DFT results

formula, symmetry, functional, result
tetragonal ZnCdSe2, P-4m2, LDA, unit-cell volume 96.88 Å³; number of formula units Z 1; volume per atom 24.22 Å³
tetragonal CaCo2Sn2, I4/mmm, PBEsol, unit-cell volume (10 atoms) 193.0 Å³
tetragonal Co5Zn2GaB2, P4/mbm, r²SCAN, unit-cell volume (Z = 2) 202.0 Å³; volume per atom 10.10 Å³
tetragonal Ti4AlSi7, I-4m2, r²SCAN, unit-cell volume 344.4 Å³; number of atoms in the cell 24
half-Heusler ScAuSn, F-43m, LDA, unit-cell volume (12 atoms) 256.4 Å³
Ba2BiVO6, P4/mmm, PBE, unit-cell volume (Z = 1) 152.4 Å³; volume per atom 15.24 Å³
hexagonal HfB2, -, LDA, unit-cell volume 28.62 Å³; number of formula units Z 1; volume per atom 9.539 Å³
Sc5Pb3, P63/mcm, revTPSS, unit-cell volume (16 atoms) 381.9 Å³; volume per atom 23.87 Å³
NiAs-type VTe, -, r²SCAN+rVV10, unit-cell volume (Z = 2) 90.16 Å³
tetragonal ordered Na0.5Li0.5H, P4/mmm, PBE+D3(BJ), unit-cell volume 42.19 Å³; number of atoms in the cell 4
trigonal InGaN2, P3m1, GFN1-xTB (tight binding), unit-cell volume 59.91 Å³; number of formula units Z 1; volume per atom 14.98 Å³
monoclinic Li5CrSi2O8, C2, PBE+U, unit-cell volume (32 atoms) 348.5 Å³